Computed values

PET-MAD-S 1.6 (machine-learned potential) predicts that Ca2Au2AsP in P3m1 (+3.6% shear strain between [0001] and [11-20]) (remark: doubtful) has a lowest optical-branch frequency at the BZ center (negative for an imaginary mode) of 37.77 cm⁻¹.